DFT results

Within r2SCAN meta-GGA, the zirconium zinc carbide Zr3ZnC (space group Cmcm, #63) is found to have a superconducting Tc (mu* = 0.10) of 1.6 K and a superconducting Tc (mu* = 0.16) of 0.42 K.
Within r²SCAN+U, Mn3Sn3Te2O16 (space group Cm) is found to have a closest Te–O contact distance of 1.91 Å, a closest Mn–O contact distance of 1.93 Å and a closest Sn–O contact distance of 1.98 Å.